First-principles data

Calculations on In2Ga3P5 in #160 with MACE-MPA-0 (machine-learned potential) yield a volume of the unit cell (hexagonal axes, 30 atoms) of 696.6 Å³.

With SevenNet-0+D3(BJ) (machine-learned potential), we obtain for CdHgTe2 in #8 a volume of the unit cell of 560.5 Å³, a number of formula units Z of 4 and a volume per atom of 35.03 Å³.

With r2SCANh, we obtain for orthorhombic cupric telluride a volume of the unit cell of 94.96 Å³ and a number of formula units Z of 2.

With r²SCAN, we obtain for Mg2CdZnS4 in #121 a volume of the unit cell (16 atoms) of 359.5 Å³.

Calculations on AuZnGa in #216 with GGA-PBEsol yield a volume of the unit cell of 218.1 Å³ and a number of atoms in the cell of 12.

With r²SCAN, we obtain for ZrCo5Rh4 in #83 a volume of the unit cell (Z = 1) of 132.7 Å³ and a volume per atom of 13.27 Å³.

Calculations on Ti4Nb3Al in #123 with r²SCAN yield a volume of the unit cell of 137.8 Å³ and a number of atoms in the cell of 8.

Calculations on Ti2Tc2C3 in #12 with r²SCAN yield a volume of the unit cell (14 atoms) of 156.9 Å³.

Calculations on pyrite-type CdSe2 in Pa-3 with r2SCAN+rVV10 yield a volume of the unit cell of 292.7 Å³, a number of atoms in the cell of 12 and a volume per atom of 24.39 Å³.

With r²SCAN, we obtain for Mg2Pt4AlGa3 in #42 a volume of the unit cell of 1334 Å³, a number of formula units Z of 8 and a volume per atom of 16.67 Å³.

With r²SCAN, we obtain for BaAu2 in #191 a volume of the unit cell (3 atoms) of 85.17 Å³ and a volume per atom of 28.39 Å³.

Calculations on TmMg3 in #221 with GGA-PBE yield a volume of the unit cell (4 atoms) of 99.44 Å³ and a volume per atom of 24.86 Å³.

Calculations on demicheleite-(Cl) (bismuth thiochloride) with rev-vdW-DF2 yield a volume of the unit cell (12 atoms) of 310.0 Å³.

With GGA-PBE, we obtain for manganese aluminum (MnAl) in #221 a volume of the unit cell (Z = 1) of 25.83 Å³.

With GGA-PBEsol, we obtain for Au3B2 in #167 a volume of the unit cell (hexagonal axes) of 399.5 Å³, a number of atoms in the cell of 30 and a volume per atom of 13.32 Å³.

Calculations on Cs2CdSnF6 in P4/mmm with r²SCAN yield a volume of the unit cell of 196.1 Å³ and a number of atoms in the cell of 10.

Calculations on Ga2AlBAs4 in R3m with GGA-PBEsol yield a volume of the unit cell (hexagonal axes) of 489.5 Å³ and a number of formula units Z of 3.

With r2SCAN+D4, we obtain for BiGeTe3 in #148 a volume of the unit cell (hexagonal axes) of 1033 Å³, a number of atoms in the cell of 30 and a volume per atom of 34.42 Å³.

With GGA-PBE, we obtain for Cd2HgZnS4 in #156 a volume of the unit cell (8 atoms) of 197.6 Å³ and a volume per atom of 24.70 Å³.

Calculations on Fe4Pt in #166 with GGA-PBE yield a volume of the unit cell (hexagonal axes, 15 atoms) of 191.3 Å³ and a volume per atom of 12.75 Å³.

With r²SCAN, we obtain for Hg6MgS2Se5 in #160 a volume of the unit cell (hexagonal axes, Z = 3) of 1178 Å³ and a volume per atom of 28.05 Å³.

Calculations on Sc6OsRu3Au2 in I4mm with r2SCAN+SOC yield a volume of the unit cell of 412.5 Å³, a number of formula units Z of 2 and a volume per atom of 17.19 Å³.

With EAM (force field), we obtain for Ta2Mo in P-3m1 a volume of the unit cell of 102.6 Å³ and a number of formula units Z of 2.

Calculations on SrHg2InSb in #12 with r²SCAN yield a volume of the unit cell of 568.1 Å³ and a number of formula units Z of 4.